Compound	Space group	Case	Theory	Result	experimental value
GeO2	I41/amd	-	DFT-HSE06	calculated Eg 4.49 eV	GeO2 (rutile, P42/mnm): band gap = 4.68 eV
RbAu₄Sb₁₂	#204	-	r2SCAN+rVV10	E_form -0.07 eV per atom	-
PdPtAl₄	#123	-	DFT-r2SCAN	E_form -0.80 eV per atom	-
ditin trioxide	#148	-	DFT-HSE06	calculated Eg 3.48 eV	-
MgGa₂Si₂	#139	-	DFT-PBEsol	softest optical mode frequency at q = 0 (negative if unstable) -38.72 cm⁻¹	-
Ba₄MgSe₅	#166	-	SevenNet-l3i5 (machine-learned potential)	VRH shear modulus G 11.12 GPa; isotropic Young's modulus in the Voigt–Reuss–Hill (VRH) scheme 30.33 GPa; second-order elastic constant C11 45.90 GPa; second-order elastic constant C12 35.67 GPa; second-order elastic constant C13 28.68 GPa; second-order elastic constant C33 57.50 GPa	-
HfCoIn	Cmcm	-	DFT-r2SCAN	CIE L* 77; CIELAB a* 1; b* value 1; chroma (C*ab) 2	-
MgAl5	Amm2	-	DFT-r2SCAN	unscreened Drude plasma energy 9.95 eV; lowest unscreened intraband plasma energy over electric-field directions 9.43 eV; lowest plasmon excitation energy 15.10 eV; plasmonic figure of merit −ε′/ε″ at 633 nm 2.9; solar absorptance of an opaque sample 8 %; visible light transmittance of a 10 nm film 9 %	-
HfNi₁₂Al₃	#123	-	DFT-r2SCAN	N(EF) with SOC 0.55 per eV per atom; binding energy per atom relative to free atoms (SOC included) 4.91 eV per atom	-
C₂₈H₂₄N₆NiO₄S₄	#2	-	r2SCAN+rVV10	energy spacing of the two uppermost valence bands 0.82 eV	-
Lu₂Zn₄HfO₄S₅	#21	neutral vacancy on the oxygen sublattice (V_O), oxygen chemical potential at its upper limit	DFT-r2SCAN	formation enthalpy 6.69 eV	-
La₄N₃S	#166	-	DFT-r2SCAN	visible light transmittance of a 10 nm film 80 %; width of the photon-energy range with hyperbolic dispersion 0.23 eV; absorptive part ε2 of the interband dielectric function averaged from 800 to 2500 nm 9.2	-
MoRe₅B₂	#38	-	DFT-r2SCAN	total magnetic moment per atom 0.00 Bohr magnetons per atom	-
LaMg₄In₁₅	#123	-	DFT-r2SCAN	D(EF) 0.41 per eV per atom	-
LaMg₃Bi₃	#148	hydrogen interstitial (Hᵢ), optimal growth conditions for forming the defect	r2SCAN+rVV10 with HSE06 band edges	defect formation enthalpy with the Fermi energy at midgap 1.00 eV	-
Y3MnO7	C2221	-	r2SCAN+U	E_VBM − E_VBM(opposite spin) 0.05 eV; onset of opposite-spin states above the bottom of the conduction band 1.42 eV	-
Na₂TlAsBr₆	#146	-	r2SCAN+rVV10	energy above the ground-state hull 57 meV atom⁻¹; cohesive energy 2.71 eV per atom; crystal density 4.32 g/cm3; formation energy with SOC -1.029 eV per atom	-
Mg₂SnPbS₂Se₂	#8	ε_[001] = +1%, uniaxial	DFT-r2SCAN	strain energy 0.394 meV atom⁻¹; σ (uniaxial, tension positive) 0.559 GPa	-
K₂MgBr₃F	#71	-	r2SCAN+rVV10	energy above the ground-state hull 59 meV atom⁻¹; cohesive energy 3.56 eV per atom; crystal density 3.33 g/cm3	-
lithium rhenate(VII)	#2	-	DFT-r2SCAN	elastic constant C24 0.3 GPa; elastic constant C25 -0.6 GPa; elastic constant C26 1.9 GPa; elastic constant C34 3.8 GPa; elastic constant C35 -1.5 GPa; elastic constant C36 1.1 GPa	-
BaZnGa	#44	-	DFT-r2SCAN	E_form -0.37 eV per atom	-
Lu₂GeO₅	#14	at 600 kelvin	DFT-r2SCAN	κL along a in a single 100 nm grain 1.3 W/m·K; κL along b in a single 100 nm grain 1.8 W/m·K; lattice thermal conductivity along the c axis within a single 100 nm grain 1.5 W/m·K	-
CuFeF₅	#2	-	r2SCAN+U	me* (10° from [001]) 4.7 m₀; me* at 19° from b 9.4 m₀; effective mass of conduction electrons along a direction inclined 20° to the reciprocal lattice vector a* 32 m₀	-
Zr2NiIr3Si4	P-4m2	-	DFT-r2SCAN	spectral reflectance R(λ) at 450 nm 50 %; spectral reflectance R(λ) at 550 nm 46 %; spectral reflectance R(λ) at 633 nm 52 %; spectral reflectance R(λ) at 650 nm 54 %	-
In₂MoO₄(TeO₃)₂	#14	vacancy on the indium sublattice (V_In), Wyck. 4e, frac. coords 0.18 0.74 0.13, defect's lowest-energy growth limit	r2SCAN+rVV10 with HSE06 band edges	defect formation enthalpy with the Fermi energy at midgap 2.93 eV	-
Ca₃Mg₂Sn₄	#12	-	DFT-r2SCAN	shear modulus 26.1 GPa; Young's modulus of elasticity 64.7 GPa; Poisson's ratio (μ) 0.24; crystal density 4.22 g/cm3; bulk modulus of elasticity 41.2 GPa; universal anisotropy index A^U 0.56	-
CdZn₃Te₂S₂	#38	-	rev-vdW-DF2	E_form -0.55 eV per atom	-
Ba2FeOsO6	R-3m	-	r2SCAN+U shifted to the HSE06 gap	ordinary refractive index at 589 nm 2.48; index of refraction along c at a wavelength of 589 nm 2.61	-
indium antimonide (110) [F4̄3m] on a germanium monosulfide (001) [Pnma] substrate	-	-	r2SCAN+rVV10	interface separation energy 0.29 J/m2; shortest film–substrate distance 2.68 angstrom; interface dipole potential step ΔV -0.01 eV	-
Ti₂VIr	#123	-	DFT-r2SCAN	dNN(Ti–Ir) 2.69 angstrom; dNN(Ti–V) 2.70 angstrom	-
Ca3Rh2Ga9	Immm	-	DFT-r2SCAN	calculated Eg 0.00 eV	-
C8H24N4P4	I41/a	-	r2SCAN+rVV10 shifted to the HSE06 gap	ordinary refractive index at 589 nm 1.65; index of refraction along c at a wavelength of 589 nm 1.62	-